Simulation summary

r2SCAN with HSE06 band edges predicts that In-site Eu (EuIn) in indium gallium nitride InGa2N3 in Cmc2_1 has a number of unpaired spins in charge state 0 of 6.
SevenNet-0 (machine-learned potential) gives the yttrium rhodium fluoride YRhF6 in R-3 an E_f of -2.74 eV/atom.
r2SCAN+rVV10 shifted to the HSE06 gap predicts that GaC4N2H4I3 in P-1 has a long-wavelength refractive index of 1.90, an ε∞ of 3.61, a RI at 589 nm of 1.97, a Δn (long-wavelength limit) of 0.178, a double refraction for 589 nm light of 0.218 and an Abbe number of 17.
DFT (r2SCAN) predicts that the V-Ru compound V7Ru in I4/mmm (under uniaxial strain of -1.5% in the [001] direction) has a density of states N(E) averaged over approximately EF ± 0.2 eV of 1.058 states/eV per atom, an energy relative to the unstrained structure of 2.104 meV per atom and a stress along the uniaxial loading direction (positive for tension) of -3.448 GPa.
r2SCAN+rVV10 with HSE06 band edges gives the hexagonal CdS(11-20)/ZnCN2(110) heterojunction a VBM of CdS relative to ZnCN2 of 0.63 eV and a CBM of CdS relative to ZnCN2 of -2.09 eV.
TASK gives RbNbTe2 in P-6m2 a calculated lowest direct band-gap energy E_dir of 0.792 eV.
hybrid DFT (HSE06) gives a random mixed crystal of ZnSnxGe1−xAs2 (x = 0.875) in I-42d a calculated band gap in the presence of spin-orbit coupling of 0.68 eV and a calculated bowing parameter b of the energy gap of 0.26 eV.
r2SCAN shifted to the HSE06 gap gives the actinium neptunium plutonium nitride Ac2NpPuN6 in P2_1/c a refractive index at 589 nm nearly normal to the ab plane of 3.18, a refractive index along the b axis at 589 nm of 3.32 and a refractive index at 589 nm in a direction 4° from the a axis of 3.53.
r2SCAN+rVV10 gives P1 Se4 Sn5 in I4/mmm an ε′(633 nm) of 15 and an absorptive part ε2 of the complex permittivity for 633 nm light of 41.
r2SCAN+rVV10 predicts that Au1 Br1 F6 in P2_1 (remark: without LO-TO splitting) has a maximum zone-center phonon frequency (no LO-TO splitting) of 641 cm^-1.
DFT (PBEsol) gives Ru substituting for Rh in Hf3RhCu2Al3 in P31m (1 in 6) an energy of substitution of 1.01 eV.
hybrid DFT (HSE06) predicts that Ba1 Ca1 O1 Se1 in P6_3mc (using the BaCaOS cell parameters) has a calculated lowest direct band-gap energy E_dir of 4.140 eV.
DFT (r2SCAN) gives β′-MoO3 in P2_1/c (T/K = 300) a median heat-carrier speed in the most thermally conductive direction of 2.8 km s⁻¹ and a τ_median of heat carriers along the axis of largest κ of 2.4 ps.
r2SCAN+rVV10 gives Au(111) bonded to Sr-terminated orthorhombic perovskite-type SrHfO3(101) an interfacial distance of 2.57 Å.
r2SCAN+rVV10 gives the (100) surface of Er4O4S3 in Amm2 a specific surface energy of 1.35 J/m2.
DFT (r2SCAN) gives Mg2ZrNbN4 in P2/m an E_f of -1.39 eV/atom.
DFT (r2SCAN) gives the magnesium rhodium aluminum silicide Mg4Rh2AlSi in P-6m2 a modulus of rigidity of 52.3 GPa, an E of 132 GPa, a lateral contraction ratio ν of 0.26, a volumetric mass density of 4.33 g/cm3, a bulk modulus B of 86.5 GPa and a universal anisotropy index A^U of 0.36.
r2SCAN+rVV10 gives a Th(100)/HfC(100) junction an ideal work of separation (W_sep) of 2.32 J/m2, a shortest interatomic distance across the interface of 2.59 Å and a Φ(Th) − Φ(HfC) of -0.780 eV.
r2SCAN+rVV10 gives F12 P4 Pd1 in I-43m a modulus of rigidity of 7 GPa and an E of 18 GPa.
DFT (r2SCAN) predicts that a neutral Fe vacancy (VFe) in Mn-Fe-Co compound MnFe3Co4 in Im-3m (Fe-rich limit) (remark: ends as Co on Fe's site beside a vacancy of Co) has an energy of formation of 2.67 eV.
DFT (r2SCAN) gives the tantalum niobium carbide Ta4NbC4 in I4/m a compression modulus of 282 GPa.
DFT (r2SCAN) predicts that the yttrium germanide YGe3 in Cmcm has a net magnetization of 0.00 Bohr magnetons per atom.
SCAN predicts that the magnesium cadmium oxide MgCd3O4 in P-43m has a calculated lowest direct band-gap energy E_dir of 0.807 eV.
PBEsol+DMFT predicts that Al4 Fe3 Mn4 Ti4 V1 in P-43m has a max. long-lived d moment (PM state) of 2.198 μB and a largest instantaneous d-shell magnetic moment of 2.757 μB.